First-principles data

Within PET-OMat-S (machine-learned potential), MgGa₂ (space group P6/mmm) is found to have a second-order elastic constant C44 of 11.22 GPa and a Poisson's ratio (Hill) of 0.445. Within PET-MAD-S 1.6 (machine-learned potential), PbSi₅C₆ (space group P31m) is found to have a second-order elastic constant C44 of 124.7 GPa, a Poisson's ratio (Hill) of 0.199, a longitudinal acoustic velocity (polycrystalline average) of 8.903 km/s, an aggregate shear-wave velocity VS of 5.459 km/s and a θD from the mean sound velocity of 795.6 K. Sc₃Ag₃VSe₈ (space group R-3m) was studied in PET-OMat-S (machine-learned potential), where its second-order elastic constant C44 equals 0.75 GPa and its Poisson's ratio (Hill) equals 0.429. Within PET-OMat-S (machine-learned potential), TiFe₃Tl₂ (space group P4/mmm) is found to have a second-order elastic constant C44 of 26.33 GPa, a Poisson's ratio (Hill) of 0.349, a longitudinal acoustic velocity (polycrystalline average) of 3.111 km/s, an aggregate shear-wave velocity VS of 1.498 km/s and a θD from the mean sound velocity of 196.2 K.